CaB2O4 [Cccm] by SevenNet-l3i5 (machine-learned potential) → E_form -2.62 eV/atom; vs experimental value: CaB2O4 (Pbcn): formation enthalpy -2031 kJ/mol (298 K)
cesium rubidium indium bromide (CsRbInBr₃) [Cmmm] by r2SCAN+rVV10 → principal component of the electric field gradient at the cesium site 0.68 ×10²¹ V/m², η of the EFG at Cs 0.82, magnitude of e²qQ/h at the Cs site 0.057 MHz, highest-frequency Cs NQR line 0.011 MHz, principal component of the electric field gradient at the rubidium site -0.39 ×10²¹ V/m², η of the EFG at Rb 0.86
melt-quenched amorphous iron-cobalt-phosphorus (83 at.% Fe, 5 at.% Co and 12 at.% P) by r2SCAN meta-GGA (remark: a learned potential made the glass) → density 7.356 g/cm³, average CN 12.349, mean nearest-neighbour bond distance 2.571 Å, formation energy E_f -0.021 eV/atom
wurtzite-kesterite Cu₂ZnSiS₄, Si 2p3/2 core level by HSE06 hybrid DFT → binding energy relative to the valence band maximum 100.56 eV
nickel platinum silicide (Ni₂PtSi) [I4/mcm] by r2SCAN meta-GGA → C11 368 GPa, C12 153 GPa, C13 166 GPa, C33 375 GPa, C44 97.4 GPa, C66 58.8 GPa
lithium barium indium antimonide (LiBaInSb₂) [I4̄m2] by r2SCAN+rVV10 → ⟨q_Bader⟩(Li) 0.87 e, ⟨q_Bader⟩(Ba) 1.36 e, ⟨q_Bader⟩(In) 0.28 e, ⟨q_Bader⟩(Sb) -1.25 e
intermetallic Ca₆Co₂Sn₇ [C2/m] by r2SCAN meta-GGA → avg. Bader vol. (Ca) 15.5 Å3, avg. Bader vol. (Co) 18.0 Å3, avg. Bader vol. (Sn) 38.6 Å3
sodium niobium molybdenum oxide (Na₂Nb₂MoO₆) [C222₁] by G0W0@r2SCAN (with r2SCAN's spin-orbit coupling added) → calculated direct bandgap Eg,dir (G0W0 with SOC) 2.06 eV, calculated energy of the minimum direct gap above Eg in G₀W₀ with SO coupling 0.00 eV
strontium magnesium telluride (SrMgTe₂) [I4̄2d] by HSE06 hybrid DFT → calculated electronic band gap 2.65 eV
ordered TaW₀.₅Mo₀.₅ [P4mm] by v2-sregTM → density of states N(E) averaged over approximately EF ± 0.2 eV 0.614 states/eV per atom, mean carrier speed at the Fermi energy 6.931 10⁵ m/s
Ag3Pd3Sn2 [R3m] by r2SCAN meta-GGA → V/N 17.2 A^3/atom
CaTe₂O₅ [P2₁/c], interstitial Te (Teᵢ), in the growth that favours it most by r2SCAN with HSE06 band edges → formation energy in the +4 charge state with the Fermi level at the valence band maximum -3.88 eV, formation energy in the +3 charge state with the Fermi level at the valence band maximum -1.98 eV, formation energy in the +2 charge state with the Fermi level at the valence band maximum -1.31 eV, formation energy in the +1 charge state with the Fermi level at the valence band maximum 1.24 eV, formation energy in the 0 charge state with the Fermi level at the valence band maximum 3.01 eV, formation energy in the -1 charge state with the Fermi level at the valence band maximum 5.76 eV